First-principles data

PBEsol run on Ba₂SnSbO₆ (Fm3̄m) finished: minimum optical phonon frequency ω_min at the Γ point (imaginary modes negative) = -30.93 1/cm
HSE06 run on Cs₅H₃I₂ (C2/m) finished: computed band gap = 3.80 eV